DFT results

[DFT (r2SCAN)] LiAc2RhO6 (C2/m): magnetization = 0.19 T, degree of spin polarisation at the Fermi energy = -100 %